{"compound": "tetragonal InPd₅P", "space_group": "P4/mmm, #123", "system": "(001) face, top layer PdIn, then 2 Pd", "method": "r2SCAN meta-GGA", "work function [eV]": 4.42}
{"compound": "orthorhombic Ta₃O₈", "space_group": "Pmma, #51", "system": "(201) face", "method": "r2SCAN meta-GGA", "work function [eV]": 7.38}